{"compound": "Co1 Mn1 P2 Y1", "space_group": "I-4m2, #119", "method": "DFT-r2SCAN", "mean Bader charge on yttrium atoms [e]": 1.72, "mean Bader charge on manganese atoms [e]": 0.30, "mean Bader charge on cobalt atoms [e]": -0.11, "mean Bader charge on phosphorus atoms [e]": -0.96}
{"compound": "Sr8Co3N8", "space_group": "C2/m", "method": "DFT-r2SCAN", "mean Bader charge on strontium atoms [e]": 1.44, "mean Bader charge on cobalt atoms [e]": 0.56, "mean Bader charge on nitrogen atoms [e]": -1.65}
{"compound": "Ga1 N4 P1 Zn2", "space_group": "I-4, #82", "method": "DFT-r2SCAN", "mean Bader charge on zinc atoms [e]": 1.14, "mean Bader charge on gallium atoms [e]": 1.69, "mean Bader charge on phosphorus atoms [e]": 3.54, "mean Bader charge on nitrogen atoms [e]": -1.88}
{"compound": "C6H16N6O6", "space_group": "P21/c", "method": "r2SCAN+rVV10", "mean Bader charge on carbon atoms [e]": 1.19, "mean Bader charge on hydrogen atoms [e]": 0.53, "mean Bader charge on oxygen atoms [e]": -1.27, "mean Bader charge on nitrogen atoms [e]": -1.34}